Simulation summary

PBE run on TiN (10 nm) with Si + S at the Σ5(210) GBs finished: Cu migration barrier = 1.18 eV